Simulation summary

Ir3W on amorphous ZrO2 by r²SCAN (remark: a learned potential made the glass) → metal work function after separation from the dielectric 4.881 eV, unrelaxed work of separation 2.237 J/m²
orthorhombic MnCmGe2O7 [Cmme] by r2SCAN+U → formation enthalpy -2.38 eV per atom
tetragonal La2CoPd3Ge4 [P4mm] by r²SCAN → DOS near EF (about ±0.4 eV) 0.617 states/eV per atom
monoclinic ZrO2, Ti_Zr-F_O pair by HSE06 (remark: shallow levels aren't counted) → highest stable q 1 e, lowest stable q -1 e
cubic SrCa3O4 [Pm-3m], hole transport by r2SCAN + SOC → (PF/τ)_max (300 K) 32 ×10¹⁰ W/(m K² s), (PF/τ)_max (600 K) 80 ×10¹⁰ W/(m K² s), (PF/τ)_max (900 K) 110 ×10¹⁰ W/(m K² s)
HfS2/ZrSe2 van der Waals heterostructure by HSE06 with r2SCAN's spin-orbit shift → calculated band gap of ZrSe2 1.08 eV, calculated band gap of HfS2 2.01 eV
monoclinic BiInSeS2 [P2_1/m] by HSE06 → calculated electronic band gap 1.95 eV
rhombohedral NiRuCl6 [R3] by r2SCAN+U+rVV10 → maximum local moment m_max 1.64 μB, magnetic polarization J 0.00 T, energetic preference for ferromagnetism over the lowest-lying alternative ordering -20 meV per magnetic atom
rhombohedral Zr3Os4Al [R-3m], (10-10) facet by r²SCAN → E_vac − EF 3.85 eV
monoclinic Sc2V4O9 [P2/c], (001) facet, V-terminated, with 3 O and Sc beneath, from the bulk band edges by HSE06 → surface electron affinity 2.55 eV
orthorhombic Li3Sc3Pd2PtSi3 [Imm2] by GAM → calculated minimum vertical band gap 0.560 eV
tetragonal NiCu3 [I4/mmm] by r²SCAN → g(EF) 0.34 per eV per atom